crystal, method, remark, result
yttrium oxide (110)/GaO2H(100) heterointerface, r2SCAN+rVV10 with HSE06 band edges, -, valence offset (film less substrate) 0.74 eV; conduction offset (film less substrate) 0.89 eV
magnesium aluminate (110)/boron phosphide (110) heterointerface, r2SCAN+rVV10 with HSE06 band edges, -, valence offset (film less substrate) -3.37 eV; conduction offset (film less substrate) 1.95 eV
P-4m2 InGaP2(001) [zincblende (100)] on Pnnm Bi2O2S(110), r2SCAN+rVV10 with HSE06 band edges, -, valence offset (film less substrate) 0.78 eV
Sr2GeSe4(100)/magnesium sulfide (100) heterointerface, r2SCAN+rVV10 with HSE06 band edges, -, valence offset (film less substrate) 0.187 eV; conduction offset (film less substrate) -1.01 eV
Fm-3m BaF2(110) on F-43m TbNiSb(110), r2SCAN+rVV10 with HSE06 band edges, 4f levels left out, valence offset (film less substrate) -5.58 eV; conduction offset (film less substrate) 2.81 eV
"InGaP2(100) [zincblende (110)]/platinum diphosphide (110) heterointerface, fit 2", r2SCAN+rVV10 with HSE06 band edges, -, valence offset (film less substrate) 0.0411 eV; conduction offset (film less substrate) 0.0643 eV
zirconium disulfide (0001)/iridium trifluoride (0001) heterointerface, r2SCAN+rVV10 with HSE06 band edges, -, valence offset (film less substrate) -0.37 eV; conduction offset (film less substrate) -1.93 eV
cubic germanium telluride (100)/tin selenide (010) (Cmcm) heterointerface, r2SCAN+rVV10 with HSE06 band edges, -, valence offset (film less substrate) 0.49 eV; conduction offset (film less substrate) 0.28 eV